| formula | symmetry | case | theory | band gap by G0W0 from r2SCAN+U with spin-orbit coupling [eV] | splitting of the conduction edge between the spins by G0W0 from r2SCAN+U with spin-orbit coupling [eV] |
|---|---|---|---|---|---|
| Ni4CoGeO8 | F-43m | start: r²SCAN+U | G0W0 from r²SCAN+U with spin-orbit coupling | 1.32 | 2.41 |